Calculated properties

r²SCAN+rVV10 run on C12H12F12 in P-1, No. 2 finished: CBM effective mass = 2.30 m_0
DFT (r2SCAN) run on BaPd(IO3)4 in P1 finished: hole effective mass m_h* at 21° from the b* axis = 6.5 m_0, hole effective mass at 6° from the c* axis = 29 m_0, hole effective mass at 6° from the a axis = 35 m_0
DFT (r2SCAN) run on Zn4Pt3PdBa2 in P-4m2, No. 115 finished: bare conduction-electron plasma energy E_p = 3.38 eV, smallest principal Drude plasma energy ħω_p = 2.32 eV, lowest bulk plasmon energy = 20.14 eV, localized surface plasmon resonance quality factor −ε_1/ε_2 at 633 nm = 0.45, solar-weighted absorptance of an optically thick sample = 41 %, visible light transmission (VLT) through a 10 nm film = 34 %
DFT (r2SCAN) run on cotunnite-type calcium dichloride finished: maximum zone-centre phonon frequency ω_max of the modelled cell = 254.4 1/cm
r²SCAN+rVV10 run on SrPTe3 in P21/c, No. 14 finished: CBM effective mass = 0.74 m_0
r²SCAN+D3(BJ)-ATM run on AlIn3N2PAs in P1, -3% uniaxial strain along [001], other dimensions held finished: strain energy per atom = 9.638 meV atom⁻¹, uniaxial tensile stress (negative in compression) = -5.537 GPa
r²SCAN+U run on Mn3V(PO4)6 in R3 finished: formation enthalpy = -2.17 eV/atom
DFT (r2SCAN) run on Mg30CuSrO32 in P4/mmm, No. 123 finished: energy above the hull (EAH) = 50 meV atom⁻¹, atomisation energy per atom = 5.17 eV/atom, density ρ = 3.77 g/cc